{"formula": "Ag2GaBSe4", "sg": "I-4", "xc": "r²SCAN with spin–orbit coupling", "intrinsic thermopower at 900 K [uV/K]": -540}
{"formula": "Ni2GaSe2S", "sg": "Cc", "xc": "r²SCAN", "mean phonon frequency ⟨ω⟩ for Ni atoms [1/cm]": 159, "mean phonon frequency ⟨ω⟩ for Ga atoms [1/cm]": 175, "mean phonon frequency ⟨ω⟩ for Se atoms [1/cm]": 164, "mean phonon frequency ⟨ω⟩ for S atoms [1/cm]": 286}
{"formula": "VNiAsO6", "sg": "#163", "xc": "HSE06", "calculated E_g [eV]": 2.53}
{"formula": "Y2Si2O7", "sg": "#11", "case": "at T = 300 K", "xc": "r²SCAN", "median mean free path of heat-carrying phonons [nm]": 54, "median heat-carrier speed [km s⁻¹]": 3.6, "median relaxation time τ of the heat carriers [ps]": 12}
{"formula": "Tb", "sg": "P63/mmc", "xc": "r²SCAN", "remark": "4f moments left out", "volume dependence of the magnetic moment, ∂ln m/∂ln V": 1.52, "bulk modulus under hydrostatic loading [GPa]": 38.5, "lab value": "Tb (α, hcp, P63/mmc): bulk modulus = 39.9 GPa (isothermal)"}
{"formula": "V8Mn12C5 (vanadium manganese carbide)", "sg": "#47", "case": "(001) surface plane", "xc": "r²SCAN", "surface energy per unit area [J m⁻²]": 1.70}
{"formula": "MgRh6Pt intermetallic", "sg": "#12", "xc": "r²SCAN", "volume [Å³/atom]": 14.2}
{"formula": "Ca2Hf3S8 (calcium hafnium sulfide)", "sg": "#12", "case": "at T = 600 K", "xc": "r²SCAN", "median mean free path of heat-carrying phonons [nm]": 31, "median heat-carrier speed [km s⁻¹]": 2.3, "median relaxation time τ of the heat carriers [ps]": 13}
{"formula": "GeTa3P6O24", "sg": "#146", "xc": "PBEsol+U", "highest LO frequency of the IR-active modes [1/cm]": 1230}
{"formula": "LaSi2P6", "sg": "#36", "xc": "r²SCAN", "energy above the convex hull [meV per atom]": 0.0, "cohesion energy [eV/atom]": 4.30, "mass density [g/cm^3]": 3.34}
{"formula": "BaSrMg5Au5 intermetallic", "sg": "#47", "xc": "BEEF-vdW", "remark": "doubtful: it includes the strain energy of another functional's geometry", "E_f [eV/atom]": -0.52}
{"formula": "C8H12N6O3", "sg": "P-1", "xc": "r²SCAN+rVV10", "conduction-band effective mass [m_0]": 3.90}
{"formula": "junction between Ga0.0625Al0.9375As and GaP0.0625As0.9375, (001) orientation, at the in-plane lattice constant of GaAs", "xc": "HSE06 with spin–orbit coupling", "conduction-band offset (GaP0.0625As0.9375 minus Ga0.0625Al0.9375As) [eV]": -0.084, "valence-band offset (Ga0.0625Al0.9375As minus GaP0.0625As0.9375) [eV]": -0.530, "calculated band gap E_g of Ga0.0625Al0.9375As [eV]": 1.968, "calculated band gap E_g of GaP0.0625As0.9375 [eV]": 1.354}
{"formula": "LiCd2InTe4 (lithium cadmium indium telluride)", "sg": "#82", "xc": "HSE06+D3", "calculated direct band gap [eV]": 1.98, "calculated fundamental gap including spin–orbit effects [eV]": 1.68, "mass density [g/cm^3]": 5.56, "energy relative to competing phases [meV per atom]": -1}
{"formula": "BSe", "sg": "#186", "xc": "RPA@r²SCAN", "E_f [eV/atom]": 0.68}
{"formula": "V4AuGaN2", "sg": "P-6m2", "xc": "r²SCAN", "Fermi-level DOS projected onto V 3d orbitals (per eV per V atom)": 0.83, "Fermi-level DOS projected onto Au 5d orbitals (per eV per Au atom)": 0.12, "Fermi-level DOS projected onto Ga 4s orbitals (per eV per Ga atom)": 0.053, "Fermi-level DOS projected onto Ga 4p orbitals (per eV per Ga atom)": 0.16, "Fermi-level DOS projected onto N 2p orbitals (per eV per N atom)": 0.097}